1. Y2MgCu2 (Cmmm): r2SCAN meta-GGA computed band gap 0.00 eV